Sb(SeO3)F3 in P-3, No. 147 was studied in vdW-DF-cx, where its atomic volume equals 14.8 Å³/atom.
Within r2SCAN meta-GGA, NbV2Ga4 in I4/mmm, No. 139 (remark: The state that began with all its spins parallel has lost its moments, and lies 128 meV per spin above this order in r2SCAN, which is far less than parallel spins do in the model. So its spins don't follow the model, and none of these values can be relied on) is found to have a Néel temperature of 1020 K, a magnetic transition temperature from mean-field theory (MFT) of 1500 K, a magnon bandwidth of 655 meV, a maximum magnon propagation speed of 170 km s⁻¹ and a lowest spin-wave speed c_min of 120 km s⁻¹.
Sc3S2 in R-3m was studied in r2SCAN meta-GGA, where its calculated Eg equals 0.00 eV.
Co2Ru2Ir5 in P-1, No. 2 was studied in r2SCAN meta-GGA, where its average QTAIM atomic volume of Co equals 9.7 Å^3, its average QTAIM atomic volume of Ru equals 12.9 Å^3 and its average QTAIM atomic volume of Ir equals 15.1 Å^3.
CoCrN2 in R3m, No. 160 was studied in r2SCAN meta-GGA, where its Vzz(Co) equals -0.69 ×10²¹ V/m², its Co-site field-gradient asymmetry parameter equals 0.00, its Co quadrupolar coupling magnitude equals 7.02 MHz, its frequency of the uppermost Co NQR line equals 1.51 MHz, its Vzz(Cr) equals -0.86 ×10²¹ V/m² and its Cr-site field-gradient asymmetry parameter equals 0.00.
CSe2 in P42/mnm (at 4 GPa) was studied in r²SCAN+D3(BJ), where its atomic volume equals 23.0 Å³/atom.
Within r2SCAN meta-GGA, Pt2MnSi in Cmcm, No. 63 is found to have a L* of 75, an a* value of 0.00, a CIELAB b* (+ yellow, − blue) of 0.00 and a C* of 0.00.
Ce4YN5 in I4/mmm, No. 139 was studied in HSE06 hybrid DFT, where its maximum absolute local magnetic moment on Ce (atomic-sphere integration) equals 0.86 μ_B.
Ba3Cu3Sc4O12 in I4/mcm, No. 140 was studied in r2SCAN meta-GGA, where its elastic constant C11 equals 216 GPa, its elastic constant C12 equals 106 GPa, its elastic constant C13 equals 80.1 GPa, its elastic constant C33 equals 239 GPa, its elastic constant C44 equals 68.3 GPa and its elastic constant C66 equals 80.5 GPa.
RhPd2Pt5 in Fmmm was studied in r2SCAN meta-GGA, where its plasma energy ħω_p equals 6.09 eV, its Fermi-surface rms average of vF equals 4.33 ×10⁵ m/s, its ρ0 × λ equals 6.81 ×10⁻¹⁶ Ω m², its smallest principal plasma frequency equals 5.95 eV, its Drude plasma energy (maximum over directions) equals 6.29 eV and its resistivity scaling figure of merit ρλ for the best axis equals 6.53 ×10⁻¹⁶ Ω m².
Na5AtBr4 in C2/m was studied in r²SCAN shifted to the HSE06 gap with spin–orbit coupling, where its long-wavelength refractive index equals 1.77, its ion-clamped dielectric constant equals 3.13, its index of refraction n for 589 nm light equals 1.81, its static electronic birefringence equals 0.006, its double refraction for 589 nm light equals 0.008 and its Abbe coefficient equals 25.
Within HSE06+D3, a sheet of Hf2S3Se in Pm (2 layers) is found to have a cleaving energy of 0.25 J/m².
LaPuNIBr2 in C2/m, No. 12 was studied in r²SCAN+rVV10, where its average Bader charge of La equals 1.91 e, its average Bader charge of Pu equals 1.80 e, its average Bader charge of N equals -1.68 e, its average Bader charge of I equals -0.66 e and its average Bader charge of Br equals -0.68 e.
Within r2SCAN meta-GGA, CaHo2S4 in Pnma is found to have a bulk modulus B0 of 69 GPa.
the interface between a-Si0.7B0.3O1.85 and GaN was studied in r2SCAN meta-GGA (remark: a learned potential made the glass), where its insulator density equals 2.13 g cm⁻³ and its electronic dielectric constant of the gate insulator equals 2.11.
CaMn2I6 in P-31m, No. 162 was studied in r²SCAN with spin–orbit coupling, where its MAE per unit volume equals -0.083 MJ/m³ and its magnetic anisotropy energy (MAE) equals -0.084 meV per magnetic atom.